Calculations on orthorhombic barium titanium niobium oxide Ba$_{3}$Ti$_{2}$NbO$_{9}$ (space group #65) with RPBE yield a unit cell volume (Z = 2) of 412.5 Å³.

With r2SCAN meta-GGA, we obtain for cubic intermetallic Cu$_{2}$Sn$_{3}$Pb (space group #224) a unit-cell volume (Z = 2) of 274.4 Å³ and a volume per atom of 22.87 Å³.

Calculations on hexagonal intermetallic Mg$_{4}$NiCu (space group #180) with r2SCAN meta-GGA yield a unit-cell volume of 309.6 Å³ and a number of atoms in the cell of 18.

With r2SCAN+rVV10, we obtain for tetragonal intermetallic CaNb$_{2}$Ir$_{2}$ (space group #139) a unit cell volume of 204.2 Å³, a number of formula units Z of 2 and a volume per atom of 20.42 Å³.

Calculations on trigonal CrTiSi$_{2}$C$_{4}$ (space group #156) with DFT (PBEsol) yield a cell volume V of 88.39 Å³ and a number of atoms in the cell of 8.

Calculations on CaFe2Se4 (space group I41/amd) with MACE-MPA-0 (machine-learned potential) (remark: doubtful: it relaxed to a cell whose proportions differ from the given one's by over 8%) yield a cell volume of 622.3 Å³ and a number of formula units Z of 4.

With HSE06 hybrid DFT, we obtain for trigonal PbZn$_{3}$SSe$_{3}$ (space group #156) a unit cell volume of 204.2 Å³ and a number of atoms in the cell of 8.

Calculations on rhombohedral hafnium oxide Hf$_{3}$O (space group #155) with MACE-MPA-0 (machine-learned potential) yield a unit cell volume (hexagonal axes, 48 atoms) of 823.6 Å³ and a volume per atom of 17.16 Å³.